Computed values

crystal	symmetry	method	result
orthorhombic Ta2O5	Cmmm	DFT-LDA	cell volume (Z = 2) 190.4 Å³
tetragonal Ta3TiC4	I4/mmm	r²SCAN	cell volume 174.8 Å³; number of formula units Z 2
monoclinic La2Co5IrRh4	C2/m	GGA-PBEsol	cell volume (Z = 2) 370.3 Å³
SmPd2In	Fm-3m	r²SCAN	cell volume (16 atoms) 319.0 Å³
tetragonal TiAu2	I4/mmm	r²SCAN	cell volume (6 atoms) 101.2 Å³
rhombohedral LaY2ScO6	R3	MACE-MPA-0 (machine-learned potential)	cell volume (hexagonal axes) 438.5 Å³; number of formula units Z 3
D019 Ti3Sn	-	GGA-PBEsol	cell volume (Z = 2) 139.0 Å³
orthorhombic Ga2STe2	Imm2	PET-OMat-S (machine-learned potential)	cell volume 301.8 Å³; number of formula units Z 2
monoclinic Ga3AlAsN3	Pm	GGA-PBEsol	cell volume 109.4 Å³; number of atoms in the cell 8
trigonal BeZn2Se3	P3m1	PET-OMAD-S+D3(BJ) (machine-learned potential)	cell volume 119.3 Å³; number of atoms in the cell 6; volume per atom 19.89 Å³
LaScHfO5	Cc	r²SCAN	cell volume 438.7 Å³; number of formula units Z 4
monoclinic AuGe2	C2/c	MACE-MPA-0 (machine-learned potential)	cell volume 231.4 Å³; number of formula units Z 4
monoclinic Si3Ge3N8	C2	PET-OMat-S+D3(BJ) (machine-learned potential)	cell volume (28 atoms) 293.4 Å³; volume per atom 10.48 Å³
orthorhombic SnGeSe2	Pmn21	rev-vdW-DF2	cell volume 202.9 Å³; number of formula units Z 2; volume per atom 25.36 Å³
cubic CaH2	Fm-3m	PET-OMAD-S (machine-learned potential)	cell volume (Z = 4) 152.9 Å³
rhombohedral PbGeCTe	R3m	rev-vdW-DF2	cell volume (hexagonal axes) 260.0 Å³; number of formula units Z 3; volume per atom 21.66 Å³
monoclinic BaAg2SiSe2Te2	C2	SevenNet-l3i5 (machine-learned potential)	cell volume 476.9 Å³; number of formula units Z 2
Ca4AgZn	P4/mmm	PET-OMat-S (machine-learned potential)	cell volume 184.8 Å³; number of atoms in the cell 6
tetragonal UPS	P4/nmm	r²SCAN	cell volume (6 atoms) 119.9 Å³
Zr2Mn3Si	P63/mmc	GGA-PBEsol	cell volume (12 atoms) 167.3 Å³
tetragonal Li3BiS4	I-42m	r2SCAN+SOC	cell volume (Z = 2) 358.8 Å³
cubic Ti4As3	I-43d	r²SCAN	cell volume 450.0 Å³; number of atoms in the cell 28; volume per atom 16.07 Å³
triclinic Zr3VSi4C8	P1	GGA-PBEsol	cell volume 193.6 Å³; number of atoms in the cell 16
AuInSn	Cm	GGA-PBEsol	cell volume (18 atoms) 434.7 Å³; volume per atom 24.15 Å³